Simulation summary

formula; symmetry; method; result
NiPt8; I4/mmm; DFT (r2SCAN); "mean Bader atomic volume of nickel 9.9 Å3; mean Bader atomic volume of platinum 15.8 Å3"
orthorhombic Sc6NiZn5; Cmmm, no. 65; DFT (r2SCAN); "mean Bader atomic volume of scandium 12.0 Å3; mean Bader atomic volume of nickel 24.3 Å3; mean Bader atomic volume of zinc 23.8 Å3"